DFT results

Compound	Case	Method	Remark	Standard deviation of the vertical +1 → +2 trap level above the valence band edge, taken over sites [eV]
a-InGaZnO4	Va_{O} defect	HSE06	this method missed its lab check; a learned potential made the glass; only 4 of 12 sites gave a value	0.31